Computed values

Q: What does r2SCAN+rVV10 give for a film of rhombohedral KPrS$_{2}$ (0001) on tetragonal LuVO$_{4}$ (100)?
A: The W$_{sep}$ is 0.30 J/m^2, the minimum distance across the interface d$_{min}$ is 2.74 Å and the interfacial dipole is -2.62 eV.

Q: What does r2SCAN+rVV10 give for Re (0001) on a Zr-terminated 211 MAX-type Zr$_{2}$SnC (0001) substrate?
A: The W$_{sep}$ is 4.65 J/m^2, the W$_{adh}$ (upper limit 2 × metal surface energy) is 4.65 J/m^2, the angle of contact is 63.2 ° and the interfacial separation is 2.48 Å.